C9H27Ge4 (#148) was studied in r2SCAN+rVV10, where its calculated electronic band gap equals 4.44 eV.

Within r2SCAN, La4FeGe (P-1) is found to have a calculated electronic band gap of 0.00 eV.

In5NP3As (11-20) (#160) (6.1-Å-thick slab) was studied in HSE06, where its calculated electronic band gap equals 1.45 eV.

Within HSE06, MnBaCs2Br6 (#164) is found to have a calculated electronic band gap of 4.32 eV.